Simulation summary

r2SCAN+U gives Ti2VO5 in Cmcm a rigidity modulus of 74.2 GPa, an elastic modulus of 197 GPa, a Poisson ratio (ν) of 0.33, a density ρ of 4.06 g/cm3, a bulk modulus under hydrostatic loading of 189 GPa and a universal anisotropy index A^U of 0.33. r2SCAN+rVV10 predicts that C14H8Cd3N10S6 in P-1 has a rigidity modulus of 6.3 GPa, an elastic modulus of 16.7 GPa, a Poisson ratio (ν) of 0.32, a density ρ of 2.32 g/cm3, a bulk modulus under hydrostatic loading of 14.9 GPa and a universal anisotropy index A^U of 2.5. GGA-PBEsol gives MgTaB4 in P6/mmm a rigidity modulus of 181 GPa and an elastic modulus of 420 GPa. r²SCAN predicts that La2Sc3In4 in P21/c has a rigidity modulus of 31.7 GPa, an elastic modulus of 80.8 GPa, a Poisson ratio (ν) of 0.28, a density ρ of 5.83 g/cm3, a bulk modulus under hydrostatic loading of 60.0 GPa and a universal anisotropy index A^U of 1.3. r2SCAN+rVV10 predicts that InGa7As8 in F-43m has a rigidity modulus of 44 GPa and an elastic modulus of 110 GPa. r2SCAN+rVV10 predicts that dicesium trisulfide in Cmc2_1 has a rigidity modulus of 7.3 GPa, an elastic modulus of 18.8 GPa, a Poisson ratio (ν) of 0.30, a density ρ of 3.60 g/cm3, a bulk modulus under hydrostatic loading of 15.3 GPa and a universal anisotropy index A^U of 0.75. In experiments on Cs2S3 (Cmc21), the density is 3.47 g/cm³. r2SCAN+rVV10 predicts that Bi3As in R3m has a rigidity modulus of 17.7 GPa, an elastic modulus of 46.2 GPa, a Poisson ratio (ν) of 0.30, a density ρ of 9.21 g/cm3, a bulk modulus under hydrostatic loading of 34.8 GPa and a universal anisotropy index A^U of 2.5. r2SCAN+rVV10 predicts that SrCeP2 in R-3m has a rigidity modulus of 40.5 GPa, an elastic modulus of 101 GPa, a Poisson ratio (ν) of 0.25, a density ρ of 4.54 g/cm3, a bulk modulus under hydrostatic loading of 67.8 GPa and a universal anisotropy index A^U of 0.60.